Simulation summary

DFT (r2SCAN) gives ReTa2W (space group Fm-3m) a phonon-limited resistivity at 300 K along the best direction in r2SCAN of 4.55 μΩ cm, a ratio of the highest to the lowest resistivity by direction in r2SCAN of 1, a phonon-limited resistivity at 77 K by Ziman's formula in r2SCAN of 0.63 μΩ cm, a rise of the phonon-limited resistivity with temperature at 300 K in r2SCAN of 0.366 % per K, a Drude lifetime of the electrons at 300 K in r2SCAN of 22.1 fs and a plasma energy in r2SCAN of 6.98 eV.
r2SCAN+rVV10 predicts that BrCuTe2 (space group P21/c) has a density of 5.74 g/cm³ and a cohesive energy of 2.89 eV/atom.
r2SCAN, of the electrons alone, at long wavelengths predicts that BiFO3Te (space group P21) has a refractive index of 2.124 and a birefringence of 0.075.
hybrid DFT (HSE06) gives AlOI (aluminum oxyiodide) (space group Pmmn) a calculated band gap of 3.12 eV.